[r²SCAN] Ir3Ge7-type Mo3Sb7: resistivity rise at 300 K = 0.35 % per K, resistivity at 77 K = 50 μΩ cm, resistivity of 8nm wire along best of three axes at 300 K = 280 μΩ cm, current weighted mean free path at 300 K = 1.1 nm, Drude lifetime at 300 K = 3.4 fs, electronic thermal conductivity by Wiedemann Franz at 300 K = 2.9 W/(m K)
[r²SCAN] YNiAs (P-6m2): nearest neighbours (Ni–As) = 2.31 Å, nearest neighbours (Y–Ni) = 3.04 Å
[HSE] barium zirconium lead oxide Ba4Zr3PbO12 (Im-3m), uniaxial strain ε = +1.6% along [111]: lattice constant a = 8.438 Å, density = 6.759 g/cm³, mean distance to the nearest neighbour = 2.265 Å, shortest distance from Ba to its first shell of neighbours = 2.961 Å, longest distance from Ba to its first shell of neighbours = 3.008 Å, mean transverse strain = -0.422 %
[r²SCAN] Ca2Rh3PtAs4 (P-4m2): site moments (Pt) = 0.15 μB